Computed values

trigonal AlZnCu2 (No. 156) | GGA-PBEsol | conventional cell volume (8 atoms) 107.5 Å³
tetragonal CdHgTe2 (No. 115) | r2SCAN+rVV10 | unit cell volume 138.6 Å³ | number of formula units Z 1
hexagonal MoCrN2 (No. 194) | GGA-PBEsol | unit cell volume 70.56 Å³ | number of formula units Z 2 | volume per atom 8.820 Å³
trigonal AlGa5P6 (No. 157) | r2SCAN meta-GGA | unit cell volume (Z = 1) 243.7 Å³
rock-salt AlSb (No. 225) | PET-OMAD-S (machine-learned potential) | unit-cell volume (8 atoms) 184.2 Å³ | volume per atom 23.03 Å³
rhombohedral W2NbC2 (No. 166) | OFR2 | unit cell volume (hexagonal axes, 15 atoms) 178.6 Å³ | volume per atom 11.91 Å³
cubic Ba3SiO5 (No. 205) | r2SCAN0 | volume of the unit cell (Z = 8) 1240 Å³
SnZn4Te5 (P3m1) | r2SCAN meta-GGA | unit cell volume (20 atoms) 627.5 Å³
GeSi7 (Cm) | GGA-PBE | volume of the unit cell (16 atoms) 332.9 Å³
L12 Mn3Ir (Pm-3m) | vdW-DF-cx | unit cell volume 48.04 Å³ | number of atoms in the cell 4
La2PtSi6 (Amm2) | PET-OMat-S (machine-learned potential) | cell volume V 371.4 Å³ | number of atoms in the cell 18
triclinic MoMg2Se3 (No. 2) | r2SCAN+rVV10 | cell volume V (72 atoms) 1465 Å³
C8H40N4O16P4 (P21/c) | r2SCAN+rVV10 | conventional cell volume (72 atoms) 577.4 Å³
zinc-blende ZnS | MACE-MPA-0 (machine-learned potential) | unit-cell volume 161.7 Å³ | number of atoms in the cell 8
orthorhombic AlFe4B6 (No. 65) | r2SCAN meta-GGA | conventional cell volume (22 atoms) 185.0 Å³ | volume per atom 8.410 Å³
cubic In2O (No. 224) | GGA-PBEsol | unit cell volume 126.8 Å³ | number of formula units Z 2
tetragonal Al2FeS4 (No. 121) | r2SCAN meta-GGA | conventional cell volume 293.0 Å³ | number of atoms in the cell 14
monoclinic AgP2 (No. 14) | PBE+D4 | unit-cell volume 220.6 Å³ | number of atoms in the cell 12 | volume per atom 18.38 Å³
Ba12Ag6Zn (Im-3) | r2SCAN meta-GGA | unit cell volume 1648 Å³ | number of formula units Z 2 | volume per atom 43.37 Å³
Sr2LaNbO6 (I4/m) | r2SCAN+D3(BJ) | volume of the unit cell 301.1 Å³ | number of atoms in the cell 20
monoclinic Ni2CoIrSi4 (No. 6) | GGA-PBEsol | conventional cell volume (Z = 1) 99.31 Å³
hexagonal Al6ZrSc2 (No. 191) | GGA-PBEsol | unit cell volume 160.5 Å³ | number of atoms in the cell 9
rhombohedral HgZn3MnZr (No. 160) | GGA-PBEsol | conventional cell volume (hexagonal axes, Z = 3) 283.9 Å³
orthorhombic HfAg2Cs2S4 (No. 21) | r2SCAN meta-GGA | unit cell volume (Z = 2) 530.5 Å³
cubic IrBa3O6 (No. 225) | GGA-PBEsol | cell volume V 669.2 Å³ | number of formula units Z 4
ZrHf2Se4Te2 (P3m1) | r2SCAN+D3(BJ) | unit-cell volume (9 atoms) 243.8 Å³
orthorhombic CrZn2S4 (No. 39) | rev-vdW-DF2 | unit cell volume 584.4 Å³ | number of formula units Z 4
tetragonal TiScGe (No. 129) | PET-OMAD-S (machine-learned potential) | unit cell volume 107.8 Å³ | number of formula units Z 2 | volume per atom 17.97 Å³
Y2ScAg3 (P4/mmm) | r2SCAN+SOC | volume of the unit cell (Z = 1) 134.7 Å³
orthorhombic Ni2GeSi (No. 26) | SevenNet-0 (machine-learned potential) | cell volume 103.4 Å³ | number of formula units Z 2
monoclinic Zn3MgSe4 (No. 6) | HSE06 hybrid DFT | unit cell volume 191.8 Å³ | number of formula units Z 1
hexagonal SnSr2Cl6 (No. 189) | r2SCAN+rVV10 | unit cell volume 221.7 Å³ | number of atoms in the cell 9